Calculations on AgMg₅S₆ (C2/m, #12) with r2SCAN meta-GGA yield a ρλ product along the least favorable axis of 148 ×10⁻¹⁶ Ω m². Calculations on BaAg2SbSe4 (I222) with r²SCAN+rVV10 yield a ρλ product along the least favorable axis of 300 ×10⁻¹⁶ Ω m². Calculations on CrPt₅Sb (P4/mmm, #123) with r2SCAN meta-GGA yield a ρλ product along the least favorable axis of 16.9 ×10⁻¹⁶ Ω m² and a spin polarization P of the electric current of 36 %. Calculations on Co₂Ni₃Pt₄ (C2/m, #12) with r2SCAN meta-GGA yield a ρλ product along the least favorable axis of 15.3 ×10⁻¹⁶ Ω m² and a spin polarization P of the electric current of 50 %.